First-principles data

r2SCAN+rVV10 gives SnO (Pmn21) a unit-cell volume (4 atoms) of 75.56 Å³ and a volume per atom of 18.89 Å³.

SevenNet-0 (machine-learned potential) predicts that orthorhombic Cu<sub>2</sub>SrO<sub>3</sub> (Pmmn, orthorhombic) has a unit-cell volume of 163.3 Å³ and a number of formula units Z of 2.

LAK predicts that orthorhombic Zn<sub>3</sub>Cs<sub>2</sub>SiP<sub>4</sub> (C222, orthorhombic) has a unit-cell volume of 494.6 Å³, a number of formula units Z of 2 and a volume per atom of 24.73 Å³.

r2SCAN+SOC gives AgHg2InSe4 (I-42m) a unit-cell volume (16 atoms) of 458.2 Å³.

r2SCAN+SOC gives BaAg2Ga3 (P6/mmm) a unit-cell volume of 128.6 Å³ and a number of atoms in the cell of 6.

r2SCAN predicts that tetragonal Zn<sub>2</sub>Ni<sub>6</sub>CN (P4/mmm, tetragonal) has a unit-cell volume of 103.6 Å³ and a number of atoms in the cell of 10.

Tersoff (force field) predicts that SiGe3 (P-4m2) has a unit-cell volume of 87.74 Å³ and a number of atoms in the cell of 4.

PBEsol gives orthorhombic tridymite (SiO2) (C2221) a unit-cell volume (24 atoms) of 369.2 Å³.

PBEsol predicts that Pt4AsN7 (R3) has a unit-cell volume (hexagonal axes, 36 atoms) of 374.5 Å³.

r2SCAN predicts that monoclinic Nb<sub>2</sub>CaO<sub>6</sub> (C2/m, monoclinic) has a unit-cell volume of 248.0 Å³ and a number of atoms in the cell of 18.

MACE-MPA-0 (machine-learned potential) gives Ba2Pb2TaNb3O12 (I4mm) a unit-cell volume of 565.2 Å³ and a number of atoms in the cell of 40.

HISS gives orthorhombic AlLaSe<sub>2</sub> (Pmn2<sub>1</sub>, orthorhombic) a unit-cell volume of 194.4 Å³ and a number of atoms in the cell of 8.